## Ca2Pt2In (Immm), element: H
DFT (r2SCAN) results
avg. E_bind of interstitial H: 0.39 eV/atom
volume expansion upon H insertion: 13.3 %
hydrogen uptake in atoms per formula unit: 4
E_hull of the H-filled phase (that phase excluded from the hull): 12 meV/atom
volume increase per H atom: 3.8 Å³